We ran r²SCAN on tetragonal Mn₂Sb (remark: the magnetic order is undecided) and found that its magnetic moment is 0.88 μB/formula unit.
When ThAg2 (I4/mmm) is calculated with PBEsol, the magnetic moment is 0.00 μB/formula unit.
When Ir8Pd3Hg3CdGa3Al6 (Pmm2) is calculated with PBEsol, the magnetic moment is 0.00 μB/formula unit.
When HfVTi₂O₈ (Cmm2, orthorhombic) is calculated with LAK (remark: another spin order may be lower), the magnetic moment is 1.00 μB/formula unit.
We ran PBE on Np₂O₂Te (I4/mmm, tetragonal) and found that its magnetic moment is 8.0 μB/formula unit.
We ran r²SCAN on PdRhO2 (P63/mmc) and found that its magnetic moment is 0.00 μB/formula unit.
When Cr₂TiS₄ (C2/m, monoclinic) is calculated with r2SCAN+rVV10, the magnetic moment is 6.37 μB/formula unit.
We ran PBE on Zr₅Mn₅Si₆ (P31m, trigonal) (remark: another spin order may be lower) and found that its magnetic moment is 8.58 μB/formula unit.
We ran r²SCAN on CaMnN₂ (R-3m, rhombohedral) and found that its magnetic moment is 0.00 μB/formula unit.
When CsLiWO₄ (P31c, trigonal) is calculated with r²SCAN, the magnetic moment is 0.00 μB/formula unit.
When CdCr₂Te₄ (Fd-3m, cubic) is calculated with r2SCAN+rVV10, the magnetic moment is 6.00 μB/formula unit.
When Fe₅Ni₄ (I4/mmm, tetragonal) is calculated with r²SCAN, the magnetic moment is 16.82 μB/formula unit.
We ran r2SCAN+rVV10 on ScSbSe₃ (Fdd2, orthorhombic) and found that its magnetic moment is 0.00 μB/formula unit.
When NiCo₃As₃S₅ (R3, rhombohedral) is calculated with r²SCAN, the magnetic moment is 2.00 μB/formula unit.
When SrGdCuTe₃ (Cmcm, orthorhombic) is calculated with r2SCAN+rVV10, the magnetic moment is 0.00 μB/formula unit.
We ran r²SCAN on Ni₂N (P4/mmm, tetragonal) and found that its magnetic moment is 0.00 μB/formula unit.